| Compound | Space group | Functional | Result |
|---|---|---|---|
| Ag3PSe4 | I-42m | r2SCAN+rVV10 shifted to the HSE06 gap | long-wavelength index of refraction 2.86; clamped-ion dielectric permittivity ε(∞) 8.16; 589 nm refractive index 3.40; optical anisotropy Δn in the long-wavelength limit 0.001; birefringence at a wavelength of 589 nm 0.061; photon energy hν at the 1 per micron onset of direct absorption 1.42 eV |
| orthorhombic NaLiFeCl4 | Imma, orthorhombic | r2SCAN+U shifted to the HSE06 gap | long-wavelength index of refraction 1.69; clamped-ion dielectric permittivity ε(∞) 2.85; 589 nm refractive index 1.71; optical anisotropy Δn in the long-wavelength limit 0.007; birefringence at a wavelength of 589 nm 0.008; Abbe number 39 |
| trigonal PbCrIO6 | P312, trigonal | r2SCAN shifted to the HSE06 gap | long-wavelength index of refraction 2.08; clamped-ion dielectric permittivity ε(∞) 4.31; 589 nm refractive index 2.15; optical anisotropy Δn in the long-wavelength limit 0.070; birefringence at a wavelength of 589 nm 0.089; Abbe number 20 |
| rhombohedral ordered K0.5Li0.5PaS3 | R3, rhombohedral | r2SCAN+rVV10 shifted to the HSE06 gap | long-wavelength index of refraction 2.62; clamped-ion dielectric permittivity ε(∞) 6.87; 589 nm refractive index 3.07; optical anisotropy Δn in the long-wavelength limit 0.030; birefringence at a wavelength of 589 nm 0.042; photon energy hν at the 1 per micron onset of direct absorption 2.54 eV |
| trigonal Na3Bi | P-3c1, trigonal | r2SCAN+rVV10 shifted to the HSE06 gap | long-wavelength index of refraction 3.27; clamped-ion dielectric permittivity ε(∞) 10.7; 589 nm refractive index 4.11; optical anisotropy Δn in the long-wavelength limit 0.176; birefringence at a wavelength of 589 nm 0.734; photon energy hν at the 1 per micron onset of direct absorption 0.41 eV |
| MnPdO4 | C2/m | r2SCAN+U+rVV10 shifted to the HSE06 gap | long-wavelength index of refraction 2.71; clamped-ion dielectric permittivity ε(∞) 7.32; 589 nm refractive index 2.92; optical anisotropy Δn in the long-wavelength limit 0.646; birefringence at a wavelength of 589 nm 0.759; Abbe number 10 |
| InBr2F | Immm | r2SCAN+rVV10 shifted to the HSE06 gap | long-wavelength index of refraction 1.88; clamped-ion dielectric permittivity ε(∞) 3.52; 589 nm refractive index 1.92; optical anisotropy Δn in the long-wavelength limit 0.263; birefringence at a wavelength of 589 nm 0.294; Abbe number 26 |
| K4GeO4 | P-1 | r2SCAN shifted to the HSE06 gap | long-wavelength index of refraction 1.61; clamped-ion dielectric permittivity ε(∞) 2.60; 589 nm refractive index 1.63; optical anisotropy Δn in the long-wavelength limit 0.013; birefringence at a wavelength of 589 nm 0.014; Abbe number 42 |